{"compound": "LaIr2As2", "space_group": "P4/nmm", "method": "r²SCAN", "net magnetization [μB/atom]": 0.00}
{"compound": "orthorhombic Fe3Ni2Pd2", "space_group": "Cmmm", "method": "r²SCAN", "net magnetization [μB/atom]": 1.63}